First-principles data

A neutral Mg-on-Zr antisite (site 2 of 2) in MgZr3 [Pmmn] (32-atom cell, Mg-rich) was studied in r2SCAN-L (remark: doubtful: it includes the strain energy of another functional's geometry), where its defect formation enthalpy ΔH_f equals 0.4 eV.
YSc3O6 (yttrium scandium oxide) [P21/m, no. 11] (calculated at 300 K) was studied in DFT-r2SCAN, where its cubic anharmonic force as a percentage of the harmonic force at classical thermal displacements equals 13, its % of heat-carrying phonon scattering from 4ph processes equals 4 and its wave-like tunneling share of κ_L in percent equals 10.
HfScNO2 [I212121, no. 24] was studied in LAK (remark: doubtful: it includes the strain energy of another functional's geometry), where its formation enthalpy equals -3.0 eV per atom.
Ca2Sn3O8 (calcium tin oxide) [P63mc, no. 186] was studied in DFT-r2SCAN, where its average partial charge on calcium by Bader partitioning equals 1.61 e, its average partial charge on tin by Bader partitioning equals 2.51 e and its average partial charge on oxygen by Bader partitioning equals -1.35 e.
Within DFT-r2SCAN, ordered Sr0.5Ca1.5Zn [P4mm, no. 99] is found to have a ρλ along the worst axis of 18.9 ×10⁻¹⁶ Ω m².
TlIO3 [R3m] was studied in DFT-r2SCAN, where its electron band mass equals 0.54 m_e.
Within r2SCAN+SOC, intermetallic Pd2AgSn [Fm-3m, no. 225] is found to have a N(E) within ~0.2 eV of E_F of 0.367 states/eV per atom.
Within MACE-MPA-0 (machine-learned potential), Fe7InN2 (iron indium nitride) [P4/mmm, no. 123] is found to have a C44 of 78.76 GPa, a ν_VRH of 0.300, a v_L (polycrystal) of 5.841 km s⁻¹, a polycrystalline transverse sound velocity of 3.123 km s⁻¹ and a Debye temperature (elastic) of 464.6 K.
Within DFT-r2SCAN, intermetallic Ag12Zn3Sn [P4/mmm, no. 123] is found to have a density of states at the Fermi level with spin-orbit coupling of 0.26 per eV per atom.
TiRhPtZn [I-4m2] was studied in DFT-r2SCAN, where its density of states at the Fermi level with spin-orbit coupling equals 0.32 per eV per atom and its SOC-corrected cohesive energy equals 5.00 eV per atom.
Within DFT-HSE06, Nb on Al's site in amorphous Al2SiO5 (remark: this method missed its lab check; a learned potential made the glass; HSE06 spreads holes too much in silica; only 3 of 6 sites gave a value; often inside a band) is found to have a standard deviation of the site distribution of vertical levels for the 0 to -1 transition, referenced to the valence band top of 0.20 eV.
BiAlO3 (bismuth aluminum oxide) [Cm, no. 8] was studied in revPBE0, where its V/N equals 12 Å³/atom.
Zn4P6N12Se [I-43m, no. 217] was studied in DFT-r2SCAN (remark: signs depend on the cell's orientation), where its lattice contribution to the linear electro-optic coefficient r41 equals -0.13 pm/V.
Within DFT-PBEsol, Co6AlAgCu6 [Pm] is found to have a formation enthalpy of 0.1 eV per atom.
Within DFT-HSE06, O on F's site in BaMgF4 [Cmc21] (site 4a at 0 0.48 0.35) is found to have a double donor level (2+/+) above E_v of 0.32 eV, a double donor level (2+/+) below E_c of 9.00 eV, a donor level (+/0) above E_v of 2.01 eV, a donor level (+/0) below E_c of 7.31 eV, an acceptor level (0/-) above E_v of 4.37 eV and an acceptor level (0/-) below E_c of 4.94 eV.
the (101) intermetallic Sc3AgZn2 surface [P4/mmm, no. 123] (ScZn termination above ScAg) was studied in DFT-r2SCAN, where its average surface stress (f_xx + f_yy)/2 (positive in tension) equals 1.4 N/m.
SnRuTe [P21/c] was studied in DFT-r2SCAN, where its number of 5s electrons per tin atom in filled states equals 1.5, its Sn 5s-band center vs. VBM (occupied states) equals -6.87 eV, its number of 5p electrons per tin atom in filled states equals 2.4, its Sn 5p-band center vs. VBM (occupied states) equals -2.85 eV, its number of 4d electrons per ruthenium atom in filled states equals 7.5 and its Ru 4d-band center vs. VBM (occupied states) equals -2.03 eV.
Within G0W0@r2SCAN, before the exciton, GaAlS3 (gallium aluminum sulfide) [Pnma, no. 62] is found to have a theoretical G0W0 band gap without excitonic effects of 4.46 eV.
Within r2SCANh, Ba5Ta2O10 (barium tantalum oxide) [Cmc21, no. 36] is found to have a theoretical min. direct gap of 4.30 eV, a theoretical energy gap including spin-orbit interaction of 4.23 eV, a density ρ of 6.91 g/cc and a ΔE vs. competing phases of 6 meV per atom.
Within r2SCAN+U, the (010) facet of AlVO3 (aluminum vanadium oxide) [P-1, no. 2] (O termination above Al, from the bulk band edges) is found to have a VBM depth below vacuum of 5.8 eV.
F on O's site in RbZn(HSeO3)2Cl [P2/c] (site 4g at 0.03 0.22 0.93, in the growth that favours it most) was studied in r2SCAN with HSE06 band edges, where its energy of defect formation with the Fermi level at the gap centre equals 1.19 eV.
Y3P2Se [P-3m1, no. 164] was studied in DFT-r2SCAN, where its formation enthalpy equals -2.0 eV per atom.
Within LAK, BaSbP2 [C2/m, no. 12] is found to have a theoretical energy band gap of 0.0 eV.
Within DFT-r2SCAN, PuWO6 [R-3] is found to have a magnitude of m_s(Pu) with SOC of 1.80 μ_B.